Computed values

When CrNiRh<sub>2</sub> [#123] is calculated with r2SCAN, the total spin moment is 0.8 μB per formula unit.
We ran r2SCAN+rVV10 on Hg<sub>3</sub>SbS<sub>4</sub>Cl [#186] and found that its net magnetic moment is 0.00 μB per formula unit.
When CaBeH<sub>4</sub> [#63] is calculated with PBE0, the net moment per formula unit is 0.00 μB.
When Li3AgZn [P21/m] is calculated with r2SCAN, the magnetic moment per formula unit is 0.00 μB.